DFT results

| Compound | Space group | Case | Method | Calculated bandgap [eV] |
|---|---|---|---|---|
| CaCdAl8O14 | C2 | under uniaxial strain of -0.75% in the [010] direction | vdW-DF3-opt2 | 3.33 |